{"formula": "HfLu2O6Sr", "sg": "R-3", "xc": "r2SCAN", "unit cell volume (hexagonal axes, 30 atoms) [Å³]": 447.6}
{"formula": "ZnFe7Si4O16", "sg": "Cm", "xc": "r2SCAN+U", "unit cell volume [Å³]": 1233, "number of formula units Z": 4}